compound  symmetry  theory  result
anti-bixbyite Zn$_3$N$_2$  -  DFT-HSE06  conventional cell volume 924.8 Å³; number of atoms in the cell 80; volume per atom 11.56 Å³
ZrNF  Pmmn  HSE06+D3  volume of the unit cell (Z = 2) 74.28 Å³
Ga$_5$PdMg  P4/mmm  DFT-r2SCAN  volume of the conventional unit cell (Z = 1) 122.9 Å³
ordered W$_{0.875}$Mo$_{0.125}$  P$\bar{4}$m2  PET-MAD-S 1.6 (machine-learned potential)  unit-cell volume 129.0 Å³; number of atoms in the cell 8; volume per atom 16.13 Å³